Simulation summary

compound & space group & system & functional & result & experimental value \\
\hline
rock-salt NSc & Fm-3m, cubic & at a pressure of 3 GPa & DFT-PBEsol & density of states N(E) averaged over approximately EF ± 0.2 eV 0.032 states/eV per atom; Voigt–Reuss–Hill shear modulus 172.2 GPa; aggregate Young's modulus Y (VRH) 412.1 GPa; C11 457.4 GPa; C12 110.8 GPa; C44 171.4 GPa & - \\
Mo3Ti & P2/m, monoclinic & fixed WMo3 cell & DFT-r2SCAN & density of states N(E) averaged over approximately EF ± 0.2 eV 0.838 states/eV per atom; average vF 4.324 10⁵ m/s; direction-averaged Drude plasma frequency 6.327 eV; orientation-averaged ρλ product 7.475 10⁻¹⁶ Ω m² & - \\
body-centered cubic Na & - & - & DFT (LDA) & density of states N(E) averaged over approximately EF ± 0.2 eV 0.455 states/eV per atom; average vF 10.77 10⁵ m/s; direction-averaged Drude plasma frequency 6.052 eV; orientation-averaged ρλ product 13.94 10⁻¹⁶ Ω m² & plasma energy 5.91 eV (from optical plasma edge, core polarisation neglected) \\
Al2CNTi4 & P-3m1, trigonal & - & DFT (LDA) & density of states N(E) averaged over approximately EF ± 0.2 eV 0.441 states/eV per atom & - \\
PtRu2 & P-3m1, trigonal & - & DFT-PBEsol & density of states N(E) averaged over approximately EF ± 0.2 eV 1.026 states/eV per atom; average vF 5.212 10⁵ m/s; Voigt–Reuss–Hill shear modulus 172.8 GPa; aggregate Young's modulus Y (VRH) 438.5 GPa; C11 598.0 GPa; C12 215.2 GPa & - \\
tetragonal YC2 & I4/mmm & at 6 GPa & DFT-PBEsol & density of states N(E) averaged over approximately EF ± 0.2 eV 0.244 states/eV per atom; average vF 9.756 10⁵ m/s; direction-averaged Drude plasma frequency 7.285 eV; bare in-plane plasma frequency ωp,ab 6.845 eV; intraband plasma frequency ωp (E ∥ c) 8.094 eV; orientation-averaged ρλ product 9.794 10⁻¹⁶ Ω m² & - \\
O2Pt & P42/mnm, tetragonal & fixed SnO2 cell & DFT-r2SCAN & density of states N(E) averaged over approximately EF ± 0.2 eV 0.523 states/eV per atom & - \\
LiSbSn & Cmc21, orthorhombic & - & DFT-PBE & density of states N(E) averaged over approximately EF ± 0.2 eV 0.290 states/eV per atom & - \\